Crystal & Symmetry & Functional & E_form [eV per atom] \\
\hline
Zr3Fe4Si4 & #71 & DFT-r2SCAN & -0.62 \\
BaLa4Sb5 & #71 & r2SCAN+rVV10 & -1.39 \\
TlCoMnS3 & P21/m & DFT-r2SCAN & -0.64 \\
Ni7SnAs2 & #139 & DFT-r2SCAN & -0.20 \\